{"formula": "ilmenite-type LiTaO3", "sg": "No. 148", "xc": "DFT-r2SCAN", "energy above hull (E_hull) [meV per atom]": 53, "cohesive energy E_c [eV per atom]": 6.50, "mass density [g cm⁻³]": 7.01, "spin-orbit-corrected formation energy per atom [eV per atom]": -2.891, "experiment": "LiTaO3 (hexagonal, R3c): formation enthalpy = -1419.2 kJ/mol (298 K); LiTaO3 (trigonal, R3c): density = 7.45 g/cm³ (single crystal, 298 K)"}
{"formula": "RbEuBr3", "sg": "No. 140", "xc": "r²SCAN+rVV10", "energy above hull (E_hull) [meV per atom]": 51, "cohesive energy E_c [eV per atom]": 3.70, "mass density [g cm⁻³]": 4.19}
{"formula": "AgV2O6", "sg": "No. 15", "xc": "DFT-r2SCAN", "energy above hull (E_hull) [meV per atom]": 59, "cohesive energy E_c [eV per atom]": 5.19, "mass density [g cm⁻³]": 3.79}
{"formula": "Sc6SbSe4", "sg": "Cmcm", "xc": "DFT-r2SCAN", "energy above hull (E_hull) [meV per atom]": 43, "cohesive energy E_c [eV per atom]": 4.88, "mass density [g cm⁻³]": 4.99, "spin-orbit-corrected formation energy per atom [eV per atom]": -1.535}
{"formula": "ZnSb2F12", "sg": "No. 2", "xc": "r²SCAN+rVV10", "energy above hull (E_hull) [meV per atom]": 0.0, "cohesive energy E_c [eV per atom]": 3.73, "mass density [g cm⁻³]": 4.67, "spin-orbit-corrected formation energy per atom [eV per atom]": -2.528}
{"formula": "Na2YAcS4", "sg": "No. 10", "xc": "r²SCAN+rVV10", "energy above hull (E_hull) [meV per atom]": 32, "cohesive energy E_c [eV per atom]": 4.95, "mass density [g cm⁻³]": 4.12, "spin-orbit-corrected formation energy per atom [eV per atom]": -2.102}
{"formula": "Cu2HgI4", "sg": "No. 111", "xc": "r²SCAN+rVV10", "energy above hull (E_hull) [meV per atom]": 10, "cohesive energy E_c [eV per atom]": 2.36, "mass density [g cm⁻³]": 6.11, "spin-orbit-corrected formation energy per atom [eV per atom]": -0.234, "experiment": "Cu2HgI4 (β, cubic): density = 6.102 g/cm³"}
{"formula": "Sr2SnS4", "sg": "No. 11", "xc": "r²SCAN+rVV10", "energy above hull (E_hull) [meV per atom]": 54, "cohesive energy E_c [eV per atom]": 4.42, "mass density [g cm⁻³]": 3.76, "spin-orbit-corrected formation energy per atom [eV per atom]": -1.612, "experiment": "Sr2SnS4 (orthorhombic): density = 3.66 g/cm³ (alternative orthorhombic cell, X-ray density)"}
{"formula": "C12H18N2O3S", "sg": "No. 2", "xc": "r²SCAN+rVV10", "energy above hull (E_hull) [meV per atom]": 148, "cohesive energy E_c [eV per atom]": 4.60, "mass density [g cm⁻³]": 1.42}
{"formula": "RaPdCl6", "sg": "No. 166", "xc": "r²SCAN+rVV10", "energy above hull (E_hull) [meV per atom]": 0.0, "cohesive energy E_c [eV per atom]": 3.25, "mass density [g cm⁻³]": 4.41, "spin-orbit-corrected formation energy per atom [eV per atom]": -1.498}
{"formula": "CdSnSbP", "sg": "No. 24", "xc": "r²SCAN+rVV10", "energy above hull (E_hull) [meV per atom]": 44, "cohesive energy E_c [eV per atom]": 2.85, "mass density [g cm⁻³]": 5.40, "spin-orbit-corrected formation energy per atom [eV per atom]": -0.063}
{"formula": "Ge(SO4)2", "sg": "No. 146", "xc": "DFT-r2SCAN", "energy above hull (E_hull) [meV per atom]": 24, "cohesive energy E_c [eV per atom]": 4.32, "mass density [g cm⁻³]": 3.30, "experiment": "Ge(SO4)2 (phase not stated): density = 3.92 g/cm³"}